Q: What does hybrid DFT (HSE06) give for a Cr-for-La substitution (Cr_La) in La₄₀O₆₀ glass (remark: this method missed its lab check; a learned potential made the glass)?
A: The standard deviation over sites of the vertical level above valence band (charge -1 to 0) is 0.17 eV.

Q: What does hybrid DFT (HSE06) give for an Os-for-Al substitution (Os_Al) in Al₄₀O₆₀ glass (remark: this method missed its lab check; a learned potential made the glass; often inside a band)?
A: The standard deviation over sites of the vertical level above valence band (charge +2 to +3) is 0.43 eV and the standard deviation over sites of the vertical level above valence band (charge 0 to -1) is 0.36 eV.